InAgCs₂BrCl₅ (I4mm) by DFT (PBEsol) -> cell volume 574.7 Å³, number of atoms in the cell 20
Hg₄STe₃ (Amm2) by Stillinger-Weber (force field) -> cell volume 501.0 Å³, number of formula units Z 2
LiNi2CrO4 (P2/m) by r²SCAN+U -> cell volume 70.72 Å³, number of formula units Z 1
Re₃La₂O₉ (P6₃/m) by HSE06 hybrid DFT -> cell volume 369.3 Å³, number of formula units Z 2
Lu2BiTe (R-3m) by DFT (PBEsol) -> cell volume (hexagonal axes) 331.5 Å³, number of atoms in the cell 12
AlTl₂KF₆ (Fm3̄m) by r2SCAN meta-GGA -> cell volume (40 atoms) 648.8 Å³
MnCa₄₈Ge₇O₆₄ (Fm3̄m) by r2SCAN meta-GGA -> cell volume (480 atoms) 6638 Å³, volume per atom 13.83 Å³
Bi₄Se₃ (R3̄m) by r²SCAN+D3(BJ) -> cell volume (hexagonal axes) 1295 Å³, number of formula units Z 6